{"compound": "monoclinic BaBi2S2O4", "space_group": "C2, monoclinic", "method": "PBEsol+D3(BJ)", "unit cell volume [Å³]": 359.1, "number of formula units Z": 2}
{"compound": "orthorhombic calcium zinc oxide CaZnO2", "space_group": "Pnma, orthorhombic", "method": "r²SCAN", "unit cell volume [Å³]": 190.1, "number of formula units Z": 4, "volume per atom [Å³]": 11.88}